crystal & symmetry & functional & result \\
\hline
monoclinic sodium tin cadmium telluride (Na2SnCd2Te4) & C2/m & EV93 & mean electronic dielectric constant ε∞ 8.395; n_avg (long-wavelength limit, mean over directions) 2.897 \\
trigonal Sr2Zn6In intermetallic & P-3m1 & r2SCAN & volume per atom 21.1 Å3/atom \\